Calculated properties

silicon carbide (SiC) [P3m1, trigonal]; GFN1-xTB (tight binding) (remark: doubtful: it relaxed to a cell whose proportions differ from the given one's by over 8%); unit-cell volume (6 atoms): 71.15 Å³
Y2CoNiSe6 [R-3, rhombohedral]; HSE06; unit-cell volume (hexagonal axes): 594.1 Å³; number of formula units Z: 3